GaSc3O (C2/m, No. 12) by DFT (r2SCAN) => ħω_p (intraband, unscreened) 2.36 eV, unscreened plasma energy (minimum over polarisation directions) 1.76 eV, lowest plasmon energy 13.90 eV, solar absorptance of an opaque sample 48 %, T_vis of a 10 nm film 30 %, width of the photon-energy range with hyperbolic dispersion 0.00 eV
Mn2C (P-31m, No. 162) by DFT (r2SCAN) => ħω_p (intraband, unscreened) 3.45 eV, unscreened plasma energy (minimum over polarisation directions) 3.20 eV, lowest plasmon energy 12.70 eV, solar absorptance of an opaque sample 46 %, T_vis of a 10 nm film 27 %, width of the photon-energy range with hyperbolic dispersion 0.00 eV